Simulation summary

* BeBa2N2 (No. 139): r2SCAN shifted to the HSE06 gap refractive index at long wavelengths 2.34, electronic permittivity 5.45, refractive index at 589 nm 2.81, birefringence at long wavelengths 0.253, birefringence at 589 nm 0.734, onset of direct absorption at 1 per μm 2.03 eV
* Y2BaSe4 (No. 63): r2SCAN+rVV10 shifted to the HSE06 gap refractive index at long wavelengths 2.48, electronic permittivity 6.16, refractive index at 589 nm 2.69, birefringence at long wavelengths 0.032, birefringence at 589 nm 0.052, onset of direct absorption at 1 per μm 2.47 eV
* K3MnF6 (P21/c): r2SCAN+U shifted to the HSE06 gap refractive index at long wavelengths 1.43, electronic permittivity 2.05, refractive index at 589 nm 1.44, birefringence at long wavelengths 0.048, birefringence at 589 nm 0.052, Abbe number 70
* FeAcIO6 (No. 149): r2SCAN shifted to the HSE06 gap refractive index at long wavelengths 2.51, electronic permittivity 6.31, birefringence at long wavelengths 0.592, birefringence at 589 nm 1.384, onset of direct absorption at 1 per μm 1.47 eV, computed onset above band gap 0.31 eV
* Cs2AgAuBr2Cl4 (I4/mmm): r2SCAN+rVV10 shifted to the HSE06 gap refractive index at long wavelengths 2.74, electronic permittivity 7.50, birefringence at long wavelengths 0.934, birefringence at 589 nm 1.205, onset of direct absorption at 1 per μm 1.10 eV
* RbAg2TiF8 (P-1): r2SCAN shifted to the HSE06 gap refractive index at long wavelengths 1.97, electronic permittivity 3.86, refractive index at 589 nm 1.54, birefringence at long wavelengths 0.903, birefringence at 589 nm 0.606, onset of direct absorption at 1 per μm 1.15 eV
* PaCo2Ba2O6 (No. 166): r2SCAN+U shifted to the HSE06 gap refractive index at long wavelengths 2.08, electronic permittivity 4.31, refractive index at 589 nm 2.16, birefringence at long wavelengths 0.143, birefringence at 589 nm 0.197, Abbe number 15
* MoSn3F9 (No. 9): r2SCAN+U shifted to the HSE06 gap refractive index at long wavelengths 1.72, electronic permittivity 2.94, refractive index at 589 nm 1.78, birefringence at long wavelengths 0.078, birefringence at 589 nm 0.119, Abbe number 14